Computed values

r²SCAN run on RbYSeO3Cl2 [P-1, triclinic] finished: conventional cell volume = 387.2 Å³, number of atoms in the cell = 16
r²SCAN run on Sn3Ti4Sc2N3 [C2/c, monoclinic] finished: conventional cell volume (48 atoms) = 728.2 Å³, volume per atom = 15.17 Å³
PET-OMAD-S (machine-learned potential) run on Y3Ag2Al [P-3m1] finished: conventional cell volume (Z = 1) = 138.2 Å³
r²SCAN run on HfPtSr2O6 [C2/m, monoclinic] finished: conventional cell volume = 259.0 Å³, number of formula units Z = 2
r²SCAN+rVV10 run on Rb2Cr2GeSe6 [C2/m] finished: conventional cell volume (Z = 2) = 573.5 Å³
r²SCAN+rVV10 run on TaSnF7 [P2_1, monoclinic] finished: conventional cell volume = 261.9 Å³, number of atoms in the cell = 18, volume per atom = 14.55 Å³
MACE-MPA-0 (machine-learned potential) run on WZr [Cmmm, orthorhombic] finished: conventional cell volume (4 atoms) = 75.05 Å³, volume per atom = 18.76 Å³
GGA-PBE run on Bi3Zr5 [P6_3/mcm, hexagonal] finished: conventional cell volume = 385.6 Å³, number of formula units Z = 2
r²SCAN+rVV10 run on FeCs3Br5 [I4/mcm, tetragonal] finished: conventional cell volume = 1356 Å³, number of formula units Z = 4
r²SCAN run on MnO(SO4)·H2O [C2/m, monoclinic] finished: conventional cell volume = 424.0 Å³, number of formula units Z = 4
LDA run on Hg2SeTe [P3m1, trigonal] finished: conventional cell volume = 371.9 Å³, number of formula units Z = 3, volume per atom = 30.99 Å³
GGA-PBEsol run on In2Ag2Au2BiSb [Amm2] finished: conventional cell volume (Z = 4) = 697.6 Å³
r²SCAN+rVV10 run on HgTlBr5 [C2/c, monoclinic] finished: conventional cell volume (28 atoms) = 965.4 Å³, volume per atom = 34.48 Å³
r²SCAN+rVV10 run on gallium(I) fluoride (GaF) [P4/nmm, tetragonal] finished: conventional cell volume (Z = 2) = 60.60 Å³
r²SCAN run on TaRu3 [P-6m2] finished: conventional cell volume = 58.52 Å³, number of atoms in the cell = 4
r²SCAN run on LiBa3Zn4ScSi4TeO20 [C2] finished: conventional cell volume (68 atoms) = 910.5 Å³, volume per atom = 13.39 Å³
r²SCAN run on FeLa2Ge4 [Amm2, orthorhombic] finished: conventional cell volume = 313.0 Å³, number of atoms in the cell = 14
r²SCAN run on Cd2AgNi [Fm-3m, cubic] finished: conventional cell volume = 267.0 Å³, number of formula units Z = 4
r²SCAN+U run on Cu2Mn3O8 [C2] finished: conventional cell volume = 263.4 Å³, number of atoms in the cell = 26
LDA run on In4Ir4Sc [R-3m, rhombohedral] finished: conventional cell volume (hexagonal axes, 54 atoms) = 945.0 Å³
PET-OMat-S (machine-learned potential) run on elemental lithium (Li) [Im-3m, cubic] finished: conventional cell volume = 40.30 Å³, number of atoms in the cell = 2
PBE+D3(BJ) run on PtVHfSe6 [P3m1, trigonal] finished: conventional cell volume (Z = 1) = 192.5 Å³
r²SCAN+U+rVV10 run on NiHN3O9 [Pc, monoclinic] finished: conventional cell volume (Z = 4) = 625.0 Å³
r²SCAN run on Cd4Li3RbF12 [Im-3, cubic] finished: conventional cell volume = 539.2 Å³, number of formula units Z = 2, volume per atom = 13.48 Å³
HSE06+D3 run on barium diazide (Ba(N3)2) [P2_1/m, monoclinic] finished: conventional cell volume (14 atoms) = 223.2 Å³
GGA-PBEsol run on HgCaF4 [P4/mmm, tetragonal] finished: conventional cell volume = 82.96 Å³, number of formula units Z = 1
GGA-PBEsol run on Ir6Th2B3 [Pmm2, orthorhombic] finished: conventional cell volume = 159.4 Å³, number of atoms in the cell = 11, volume per atom = 14.49 Å³
GGA-PBEsol run on In2LaCs3S6 [Cm, monoclinic] finished: conventional cell volume = 669.7 Å³, number of atoms in the cell = 24
r²SCAN run on FeIr2Mg3 [P4/mmm] (remark: not the ground state) finished: conventional cell volume (Z = 1) = 90.88 Å³
r²SCAN run on Mo2RuSi2 [C2/m, monoclinic] finished: conventional cell volume (Z = 4) = 283.6 Å³
vdW-DF2 run on MgCdNi4Ga2 [Cmmm] finished: conventional cell volume = 232.9 Å³, number of atoms in the cell = 16
PET-MAD-S 1.6+D3(BJ) (machine-learned potential) run on C2H6Br5SeTa [Cmc2_1, orthorhombic] finished: conventional cell volume = 1191 Å³, number of atoms in the cell = 60, volume per atom = 19.85 Å³